{"formula": "triclinic C7H14F3O3STe2", "sg": "P-1", "xc": "r2SCAN+rVV10", "unit cell volume [Å³]": 643.2, "number of formula units Z": 2}